Calculated properties

We ran r2SCAN on Ca1 Cu2 O3 [Pmmn, No. 59] (at 600 kelvin) and found that its size of cubic forces relative to harmonic forces in per cent for classical thermal motion is 28, its percent 4-phonon contribution to τ⁻¹ of heat-carrying phonons is 13 and its percentage of κ_lat carried by phonon coherences is 13.

We ran r2SCAN+rVV10 on Sr2SnS4 [Ama2] (at 300 K) and found that its size of cubic forces relative to harmonic forces in per cent for classical thermal motion is 20, its percent 4-phonon contribution to τ⁻¹ of heat-carrying phonons is 18 and its percentage of κ_lat carried by phonon coherences is 23.

We ran r2SCAN+rVV10 on AuS (gold monosulfide) [C2/m, No. 12] (at 600 kelvin) and found that its size of cubic forces relative to harmonic forces in per cent for classical thermal motion is 25, its percent 4-phonon contribution to τ⁻¹ of heat-carrying phonons is 20 and its percentage of κ_lat carried by phonon coherences is 1.

When SrLaAlO4 (lanthanum strontium aluminate) [I4mm, No. 107] (at 600 kelvin) is calculated with r2SCAN, the size of cubic forces relative to harmonic forces in per cent for classical thermal motion is 15, the percent 4-phonon contribution to τ⁻¹ of heat-carrying phonons is 12 and the percentage of κ_lat carried by phonon coherences is 12.

We ran r2SCAN on AgZnPO4 (silver zinc phosphate) [P21/c, No. 14] (at 300 kelvin) and found that its size of cubic forces relative to harmonic forces in per cent for classical thermal motion is 15.

When Ca2 O1 P2 Sr2 [I4/mmm, No. 139] (at 600 kelvin) is calculated with r2SCAN, the size of cubic forces relative to harmonic forces in per cent for classical thermal motion is 21, the percent 4-phonon contribution to τ⁻¹ of heat-carrying phonons is 15 and the percentage of κ_lat carried by phonon coherences is 13.

When Cl7 Cs1 Ti2 [P21/m, No. 11] (at 600 kelvin) is calculated with r2SCAN+U+rVV10, the size of cubic forces relative to harmonic forces in per cent for classical thermal motion is 30, the percent 4-phonon contribution to τ⁻¹ of heat-carrying phonons is 24 and the percentage of κ_lat carried by phonon coherences is 40.

When Be1 Cr1 Dy3 S7 [P63, No. 173] (at 300 kelvin) is calculated with r2SCAN, the size of cubic forces relative to harmonic forces in per cent for classical thermal motion is 17, the percent 4-phonon contribution to τ⁻¹ of heat-carrying phonons is 5 and the percentage of κ_lat carried by phonon coherences is 11.

We ran r2SCAN+U on Mg3VO4 [P2/c] (at 600 K) and found that its size of cubic forces relative to harmonic forces in per cent for classical thermal motion is 19 and its percent 4-phonon contribution to τ⁻¹ of heat-carrying phonons is 11.

When Cl1 La1 Se1 [Pnma, No. 62] (at 300 kelvin) is calculated with r2SCAN+rVV10, the size of cubic forces relative to harmonic forces in per cent for classical thermal motion is 16, the percent 4-phonon contribution to τ⁻¹ of heat-carrying phonons is 7 and the percentage of κ_lat carried by phonon coherences is 6.

When Cs2LiRuCl6 [P-3m1] (at 300 K) is calculated with r2SCAN+rVV10, the size of cubic forces relative to harmonic forces in per cent for classical thermal motion is 23, the percent 4-phonon contribution to τ⁻¹ of heat-carrying phonons is 12 and the percentage of κ_lat carried by phonon coherences is 13.

We ran r2SCAN on Au1 I4 O12 Rb1 [C2, No. 5] (at 300 kelvin) and found that its size of cubic forces relative to harmonic forces in per cent for classical thermal motion is 16, its percent 4-phonon contribution to τ⁻¹ of heat-carrying phonons is 14 and its percentage of κ_lat carried by phonon coherences is 23.

We ran r2SCAN on CsDyMo2O8 [P2/c] (at 600 K) and found that its size of cubic forces relative to harmonic forces in per cent for classical thermal motion is 20, its percent 4-phonon contribution to τ⁻¹ of heat-carrying phonons is 26 and its percentage of κ_lat carried by phonon coherences is 53.

We ran r2SCAN on SrZnB2O5 [C2] (at 300 K) and found that its size of cubic forces relative to harmonic forces in per cent for classical thermal motion is 14, its percent 4-phonon contribution to τ⁻¹ of heat-carrying phonons is 16 and its percentage of κ_lat carried by phonon coherences is 8.

We ran r2SCAN+rVV10 on Al2SbP [I-42d] (at 600 K) and found that its size of cubic forces relative to harmonic forces in per cent for classical thermal motion is 23, its percent 4-phonon contribution to τ⁻¹ of heat-carrying phonons is 14 and its percentage of κ_lat carried by phonon coherences is 1.

We ran r2SCAN on As4 Mg1 Si2 Zn1 [I-4, No. 82] (at 600 kelvin) and found that its size of cubic forces relative to harmonic forces in per cent for classical thermal motion is 23, its percent 4-phonon contribution to τ⁻¹ of heat-carrying phonons is 18 and its percentage of κ_lat carried by phonon coherences is 2.

When P4 Pd1 Si4 [P1, No. 1] (at 600 kelvin) is calculated with r2SCAN, the size of cubic forces relative to harmonic forces in per cent for classical thermal motion is 22, the percent 4-phonon contribution to τ⁻¹ of heat-carrying phonons is 7 and the percentage of κ_lat carried by phonon coherences is 3.

We ran r2SCAN+rVV10 on Ga2S3 (digallium trisulfide) [Cm, No. 8] (at 300 kelvin) and found that its size of cubic forces relative to harmonic forces in per cent for classical thermal motion is 17, its percent 4-phonon contribution to τ⁻¹ of heat-carrying phonons is 14 and its percentage of κ_lat carried by phonon coherences is 1.

We ran r2SCAN+U on F6 Ga1 Mo1 [R-3, No. 148] (at 600 kelvin) and found that its size of cubic forces relative to harmonic forces in per cent for classical thermal motion is 26, its percent 4-phonon contribution to τ⁻¹ of heat-carrying phonons is 17 and its percentage of κ_lat carried by phonon coherences is 11.

When Nb2 Pt1 S4 Se2 [C2/m, No. 12] (at 600 kelvin) is calculated with r2SCAN+rVV10, the size of cubic forces relative to harmonic forces in per cent for classical thermal motion is 22, the percent 4-phonon contribution to τ⁻¹ of heat-carrying phonons is 15 and the percentage of κ_lat carried by phonon coherences is 2.

When Ga2Te5 (digallium pentatelluride) [C2/m, No. 12] (at 300 kelvin) is calculated with r2SCAN+rVV10, the size of cubic forces relative to harmonic forces in per cent for classical thermal motion is 19, the percent 4-phonon contribution to τ⁻¹ of heat-carrying phonons is 10 and the percentage of κ_lat carried by phonon coherences is 2.

We ran r2SCAN on K2PdC2 [P-3m1] (at 300 K) and found that its size of cubic forces relative to harmonic forces in per cent for classical thermal motion is 20.

We ran r2SCAN on PbSb2O6-type strontium metaantimonate [P-31m, No. 162] (at 600 kelvin) and found that its size of cubic forces relative to harmonic forces in per cent for classical thermal motion is 19, its percent 4-phonon contribution to τ⁻¹ of heat-carrying phonons is 10 and its percentage of κ_lat carried by phonon coherences is 6.

When ZnIrTaO6 [P42nm] (at 600 K) is calculated with r2SCAN, the size of cubic forces relative to harmonic forces in per cent for classical thermal motion is 21, the percent 4-phonon contribution to τ⁻¹ of heat-carrying phonons is 13 and the percentage of κ_lat carried by phonon coherences is 23.

We ran r2SCAN on Ca2 Mo1 N3 [P-1, No. 2] (at 600 kelvin) and found that its size of cubic forces relative to harmonic forces in per cent for classical thermal motion is 20, its percent 4-phonon contribution to τ⁻¹ of heat-carrying phonons is 20 and its percentage of κ_lat carried by phonon coherences is 28.

When As2 Ba1 O8 V1 [P21/c, No. 14] (at 300 kelvin) is calculated with r2SCAN+U, the size of cubic forces relative to harmonic forces in per cent for classical thermal motion is 15, the percent 4-phonon contribution to τ⁻¹ of heat-carrying phonons is 20 and the percentage of κ_lat carried by phonon coherences is 35.

When Ge1 Pt1 S2 Se1 [C2/m, No. 12] (at 300 kelvin) is calculated with r2SCAN+rVV10, the size of cubic forces relative to harmonic forces in per cent for classical thermal motion is 16, the percent 4-phonon contribution to τ⁻¹ of heat-carrying phonons is 10 and the percentage of κ_lat carried by phonon coherences is 0.00.

When BiSe2 [C2/m] (at 300 K) is calculated with r2SCAN+rVV10, the size of cubic forces relative to harmonic forces in per cent for classical thermal motion is 19, the percent 4-phonon contribution to τ⁻¹ of heat-carrying phonons is 9 and the percentage of κ_lat carried by phonon coherences is 6.

We ran r2SCAN+U on Ni2 O14 P4 Si1 [C2/c, No. 15] (at 600 kelvin) and found that its size of cubic forces relative to harmonic forces in per cent for classical thermal motion is 18, its percent 4-phonon contribution to τ⁻¹ of heat-carrying phonons is 27 and its percentage of κ_lat carried by phonon coherences is 47.

When HfZrTiPd4As4 [Pm] (at 600 K) is calculated with r2SCAN, the size of cubic forces relative to harmonic forces in per cent for classical thermal motion is 27, the percent 4-phonon contribution to τ⁻¹ of heat-carrying phonons is 8 and the percentage of κ_lat carried by phonon coherences is 12.

When A15 Nb3Ir (at 600 kelvin) is calculated with r2SCAN, the size of cubic forces relative to harmonic forces in per cent for classical thermal motion is 14, the percent 4-phonon contribution to τ⁻¹ of heat-carrying phonons is 9 and the percentage of κ_lat carried by phonon coherences is 3.

We ran r2SCAN+U on Fe2 Mg3 O7 [Cmc21, No. 36] (at 300 kelvin) and found that its size of cubic forces relative to harmonic forces in per cent for classical thermal motion is 15, its percent 4-phonon contribution to τ⁻¹ of heat-carrying phonons is 12 and its percentage of κ_lat carried by phonon coherences is 22.